Simulation summary

Al2 La1 (P6/mmm, no. 191) was studied in DFT (r2SCAN), where its permittivity at 633 nm (ε1) equals 4.3 and its permittivity at 633 nm (ε2) equals 16.

Within DFT (r2SCAN), Ni1 Pd2 Pt2 (R-3m, no. 166) is found to have a permittivity at 633 nm (ε1) of -16 and a permittivity at 633 nm (ε2) of 21.

Ir2 Sc4 Si1 (R-3m, no. 166) was studied in DFT (r2SCAN), where its permittivity at 633 nm (ε1) equals 3.9 and its permittivity at 633 nm (ε2) equals 16.

Within DFT (r2SCAN), Hf2 Ni2 Sc1 (P4/mbm, no. 127) is found to have a permittivity at 633 nm (ε1) of -6.7 and a permittivity at 633 nm (ε2) of 18.

Within DFT (r2SCAN), SrAu2Ga5 (Immm) is found to have a permittivity at 633 nm (ε1) of -11 and a permittivity at 633 nm (ε2) of 27.

Ca3 La1 Pt4 (P4/mmm, no. 123) was studied in DFT (r2SCAN), where its permittivity at 633 nm (ε1) equals -10 and its permittivity at 633 nm (ε2) equals 19.

Fe12As5 (R32) was studied in DFT (r2SCAN), where its permittivity at 633 nm (ε1) equals -2.2 and its permittivity at 633 nm (ε2) equals 20.

Mg1 Pt2 Zn3 (P6/mmm, no. 191) was studied in DFT (r2SCAN), where its permittivity at 633 nm (ε1) equals -9.5 and its permittivity at 633 nm (ε2) equals 14.

Mo6 Nb5 Zr1 (Immm, no. 71) was studied in DFT (r2SCAN), where its permittivity at 633 nm (ε1) equals -3.2 and its permittivity at 633 nm (ε2) equals 20.

Ba1 Mg1 Zn1 (C2/m, no. 12) was studied in DFT (r2SCAN), where its permittivity at 633 nm (ε1) equals -3.0 and its permittivity at 633 nm (ε2) equals 13.

Within DFT (r2SCAN), Ga1 P1 Pd6 Sr2 (R-3m, no. 166) is found to have a permittivity at 633 nm (ε1) of 0.90 and a permittivity at 633 nm (ε2) of 17.

Al1 Au4 Ca2 Ga3 (P-4m2, no. 115) was studied in DFT (r2SCAN), where its permittivity at 633 nm (ε1) equals -8.0 and its permittivity at 633 nm (ε2) equals 18.

Hf2 Ni2 Sn1 (Cmmm, no. 65) was studied in DFT (r2SCAN), where its permittivity at 633 nm (ε1) equals 6.1 and its permittivity at 633 nm (ε2) equals 14.

Within DFT (r2SCAN), Zr3Ni2IrZn3 (P-62m) is found to have a permittivity at 633 nm (ε1) of 11 and a permittivity at 633 nm (ε2) of 18.

Within DFT (r2SCAN), Ca2Mg6Zn3 (P-62m) is found to have a permittivity at 633 nm (ε1) of -17 and a permittivity at 633 nm (ε2) of 6.3.

ZrCuZn2 (Cmcm) was studied in DFT (r2SCAN), where its permittivity at 633 nm (ε1) equals 0.59 and its permittivity at 633 nm (ε2) equals 23.

Within DFT (r2SCAN), Fe1 Ru1 (P4/mmm, no. 123) is found to have a permittivity at 633 nm (ε1) of -3.9 and a permittivity at 633 nm (ε2) of 36.

ZrCoZnIn (F-43m) was studied in DFT (r2SCAN), where its permittivity at 633 nm (ε1) equals 4.0 and its permittivity at 633 nm (ε2) equals 20.

ThCr2Si2-type BaRh2As2 (I4/mmm) was studied in DFT (r2SCAN), where its permittivity at 633 nm (ε1) equals 4.6 and its permittivity at 633 nm (ε2) equals 11.

Al1 Ga1 La1 (P-6m2, no. 187) was studied in DFT (r2SCAN), where its permittivity at 633 nm (ε1) equals 4.6 and its permittivity at 633 nm (ε2) equals 15.

Within DFT (r2SCAN), Y6C2S (C2/m) is found to have a permittivity at 633 nm (ε1) of 0.55 and a permittivity at 633 nm (ε2) of 8.5.

B2 C1 Lu1 Ni2 (I4/mmm, no. 139) was studied in DFT (r2SCAN), where its permittivity at 633 nm (ε1) equals 0.80 and its permittivity at 633 nm (ε2) equals 18.

Sc3NiPd2Sn3 (P-62m) was studied in DFT (r2SCAN), where its permittivity at 633 nm (ε1) equals 6.2 and its permittivity at 633 nm (ε2) equals 21.

As2 N1 Zr6 (C2/m, no. 12) was studied in DFT (r2SCAN), where its permittivity at 633 nm (ε1) equals 4.7 and its permittivity at 633 nm (ε2) equals 23.

Within DFT (r2SCAN), Th1 Tl1 (Pbcm, no. 57) is found to have a permittivity at 633 nm (ε1) of -6.4 and a permittivity at 633 nm (ε2) of 26.

Within r²SCAN+rVV10, Am1 S2 Tl1 (R-3m, no. 166) is found to have a permittivity at 633 nm (ε1) of 7.6 and a permittivity at 633 nm (ε2) of 2.6.

Within r²SCAN+rVV10, Ba3 In2 Sb4 (C2/m, no. 12) is found to have a permittivity at 633 nm (ε1) of 15 and a permittivity at 633 nm (ε2) of 15.

Al2 La1 Pd5 (Immm, no. 71) was studied in DFT (r2SCAN), where its permittivity at 633 nm (ε1) equals -1.7 and its permittivity at 633 nm (ε2) equals 21.

Sc5S2 (C2/c) was studied in DFT (r2SCAN), where its permittivity at 633 nm (ε1) equals -0.05 and its permittivity at 633 nm (ε2) equals 12.

BiP (C2/m) was studied in r²SCAN+rVV10, where its permittivity at 633 nm (ε1) equals -3.6 and its permittivity at 633 nm (ε2) equals 11.

Within DFT (r2SCAN), pyrite-type PtSb2 (Pa-3) is found to have a permittivity at 633 nm (ε1) of 23 and a permittivity at 633 nm (ε2) of 31.

Within DFT (r2SCAN), Sc4Ir3Al (P4/mmm) is found to have a permittivity at 633 nm (ε1) of -5.1 and a permittivity at 633 nm (ε2) of 13.